DFT results

Q: What does HSE06 give for rhombohedral CsClF$_6$ (No. 166) (-2% uniaxial deformation along [11$\bar{2}$0])?
A: The theoretical E$_g$ (direct) is 4.709 eV.

Q: What does r2SCAN give for wurtzite-derived Mg$_2$SbN$_3$?
A: The κ$_{ph}$,a (300 K, r2SCAN BTE) is 38.33 W/m-K, the b-axis κ$_l$ at T = 300 K obtained by solving the BTE with the r²SCAN functional is 38.87 W/m-K, the c-axis lattice thermal conductivity at 300 K from the Boltzmann transport equation with r2SCAN is 47.82 W/m-K, the phonon mean free path at 50% cumulative lattice thermal conductivity at 300 K (BTE, r2SCAN) is 276.3 nm, the isotopically pure average lattice thermal conductivity at 300 K (r2SCAN, BTE) is 43.19 W/m-K and the relative weight of four-phonon processes in the scattering of heat-conducting phonons at 300 K (r2SCAN Boltzmann transport) is 2.4 %.